Within PET-OMat-S (machine-learned potential), Mg2CdZn3Te6 in P3m1 is found to have a lowest zone-center optical phonon frequency (negative if imaginary) of 20.89 1/cm.

Within PBEsol, Cs2CaCl2I2 in I4/mmm (+3% uniaxial strain along [100], other dimensions held) is found to have a lowest zone-center optical phonon frequency (negative if imaginary) of 28.16 1/cm, a relative permittivity ε<sub>r</sub> (electronic contribution, averaged over directions) of 3.059 and a n<sub>∞</sub> (orientational average) of 1.749.

Within r²SCAN, rutile NbO<sub>2</sub> (at 2.5 GPa) is found to have a lowest zone-center optical phonon frequency (negative if imaginary) of 98.91 1/cm.

tetragonal AgNi<sub>2</sub>Zn in P4/mmm, tetragonal (at 6 GPa) was studied in vdW-DF2, where its lowest zone-center optical phonon frequency (negative if imaginary) equals 133.3 1/cm.

rhombohedral AsGa<sub>5</sub>NP<sub>3</sub> in R3m, rhombohedral was studied in PBEsol, where its lowest zone-center optical phonon frequency (negative if imaginary) equals 49.80 1/cm.

Within MACE-MPA-0+D3(BJ) (machine-learned potential), cubic Ba<sub>2</sub>HfO<sub>6</sub>Zr in Fm-3m, cubic is found to have a lowest zone-center optical phonon frequency (negative if imaginary) of 18.59 1/cm.

tetragonal Co<sub>2</sub>Ge<sub>2</sub>Y in I4/mmm, tetragonal (ε<sub>biax</sub> = +3% in the (001) plane, all other strains zero) was studied in PBEsol, where its lowest zone-center optical phonon frequency (negative if imaginary) equals 127.2 1/cm.

Within PBEsol, rhombohedral HgSSeZn in R3m, rhombohedral (ε<sub>biax</sub> = +3% in the (0001) plane, all other strains zero) is found to have a lowest zone-center optical phonon frequency (negative if imaginary) of 36.93 1/cm.

Within r²SCAN, tetragonal BW<sub>2</sub> in I4/mcm, tetragonal (under uniaxial strain of +1.5% in the [100] direction) is found to have a lowest zone-center optical phonon frequency (negative if imaginary) of -86.28 1/cm.

Within PBEsol, Hf2SnSiO8 in Cmm2 is found to have a lowest zone-center optical phonon frequency (negative if imaginary) of 64.21 1/cm.

tetragonal HfMn<sub>2</sub>Nb in P4/mmm, tetragonal was studied in BEEF-vdW, where its lowest zone-center optical phonon frequency (negative if imaginary) equals 99.57 1/cm.

black orthorhombic CsI<sub>3</sub>Pb was studied in PBEsol, where its lowest zone-center optical phonon frequency (negative if imaginary) equals 16.74 1/cm.

Within PET-OMat-S (machine-learned potential), rhombohedral LaS<sub>2</sub>Y in R3m, rhombohedral is found to have a lowest zone-center optical phonon frequency (negative if imaginary) of 112.6 1/cm.

wurtzite GaAs in P63mc was studied in GFN1-xTB (tight binding), where its lowest zone-center optical phonon frequency (negative if imaginary) equals 46.29 1/cm.

Within EAM (force field), Zr3NiAgCuAl3 in P-6 is found to have a lowest zone-center optical phonon frequency (negative if imaginary) of 83.21 1/cm.

Within r²SCAN, orthorhombic Ga<sub>5</sub>ZnZr<sub>2</sub> in Cmmm, orthorhombic is found to have a lowest zone-center optical phonon frequency (negative if imaginary) of -40.46 1/cm.

Within MACE-MPA-0 (machine-learned potential), NbZnIn2 in P4/mmm is found to have a lowest zone-center optical phonon frequency (negative if imaginary) of 104.3 1/cm.

tetragonal CuY<sub>4</sub>Zn in P4/mmm, tetragonal (in the Y<sub>4</sub>AgZn lattice) was studied in PBEsol, where its lowest zone-center optical phonon frequency (negative if imaginary) equals 58.84 1/cm.

triclinic C<sub>16</sub>H<sub>10</sub>ZnN<sub>4</sub>O<sub>2</sub> in P-1, triclinic was studied in r²SCAN+D3(BJ) (remark: doubtful: it relaxed to a cell whose proportions differ from the given one's by over 8%), where its lowest zone-center optical phonon frequency (negative if imaginary) equals -106.6 1/cm, its relative permittivity ε<sub>r</sub> (electronic contribution, averaged over directions) equals 3.302 and its n<sub>∞</sub> (orientational average) equals 1.817.

Within r²SCAN, CuAu-ordered GaAlAs2 in P-4m2 (-1.5% biaxial strain in the (100) plane) is found to have a lowest zone-center optical phonon frequency (negative if imaginary) of 87.96 1/cm, a Tr(κ<sub>L</sub>)/3 at room temperature of 46.29 W m-1 K-1, a κ<sub>L</sub> perpendicular to c at room temperature of 48.36 W m-1 K-1, a lattice thermal conductivity in the c direction at room temperature of 42.15 W m-1 K-1 and a κ<sub>l</sub>,avg (300 K, no isotope scattering) of 47.13 W m-1 K-1. In experiments on unstrained Al0.5Ga0.5As (alloy, F-43m), the thermal conductivity is 11 W/(m K) (alloy).

Within BEEF-vdW, delafossite CuInO<sub>2</sub> in R-3m, rhombohedral is found to have a lowest zone-center optical phonon frequency (negative if imaginary) of 117.3 1/cm.

rhombohedral Al<sub>3</sub>B<sub>2</sub>Ga<sub>3</sub>Sb<sub>8</sub> in R3m, rhombohedral was studied in PBEsol, where its lowest zone-center optical phonon frequency (negative if imaginary) equals 24.25 1/cm.

Within GFN1-xTB (tight binding), Sn5Si2C in P3m1 is found to have a lowest zone-center optical phonon frequency (negative if imaginary) of -33.21 1/cm.

Within HSE06, LaNbAl4 in F-43m (on the lattice of ScNbAl4) is found to have a lowest zone-center optical phonon frequency (negative if imaginary) of 138.5 1/cm.